DFT results

monoclinic CoPdPt₆Ge₄ (space group #6)
functional: SevenNet-0 (machine-learned potential)
remark: doubtful: it relaxed to a cell whose proportions differ from the given one's by over 8%
unit cell volume: 187.1 Å³
number of formula units Z: 1

tetragonal NbPd₂Al (space group #123)
functional: r2SCAN+rVV10
volume of the conventional unit cell (4 atoms): 59.79 Å³